Calculated properties

[PBE0] cubic RbBH4 (F-43m): a-axis length = 6.986 Å
[r2SCAN+U] Mn4B6O13 (I-43m), (310) surface (remark: may be polar): surface energy γ = 1.25 J/m2
[r2SCAN] Mg2ScCr3Se8 (R-3m), at 300 K: lattice thermal conductivity along the a axis = 9.1 W m-1 K-1, lattice thermal conductivity along [010] = 9.1 W m-1 K-1, lattice thermal conductivity along the c axis = 9.8 W m-1 K-1
[r2SCAN+U] ZnUF6 (C2/m): electron effective mass along an axis tilted 25 degrees from [101] = 7.0 m_0, electron effective mass along an axis tilted 9 degrees from [10−1] = 8.2 m_0, electron effective mass along the b axis = 11 m_0
[r2SCAN+U] BaNiNpO6 (C2), temperature: 600 K: cutoff frequency for 50% of the phonon heat transport in 100 nm grains = 53 cm^-1, cutoff frequency for 90% of the phonon heat transport in 100 nm grains = 292 cm^-1
[r2SCAN shifted to the HSE06 gap] MgV2Rh3Sb3 (Cc): long-wavelength index of refraction = 4.35, optical permittivity ε_opt = 18.9, RI at 589 nm = 5.57, zero-frequency electronic birefringence Δn(0) = 0.031, Δn at 589 nm = 0.315, direct absorption onset at α = 1 μm⁻¹ = 1.43 eV
[PBEsol] CsAuTe2Se (C2/c): me* = 0.17 m_0
[r2SCAN] CsRb3Zn2F9 (P-3m1): mean atomic volume = 18.1 Å³ per atom
[r2SCAN+rVV10] Tl3LaY2S6 (C2/m): convex hull distance ΔE_hull = 10 meV atom⁻¹, cohesive energy (E_coh) = 4.93 eV per atom, mass density = 5.80 g/cm3, energy of formation including the spin-orbit interaction = -1.692 eV per atom
[HSE06] K2NpGeTe4 (P2/m): calculated band-gap energy = 0.95 eV
[HISS] Ag2Te3 (Immm), (010) surface, 8.7 Å thick film: mean density of states in a window of roughly ±0.2 eV centred on EF = 0.227 states/eV per atom
[MS-B86bl] Pt3Ag2 (P1), neutral V_Ag center (site 2 of 4), periodic cell with 30 atoms: mean density of states in a window of roughly ±0.4 eV centred on EF = 0.886 states/eV per atom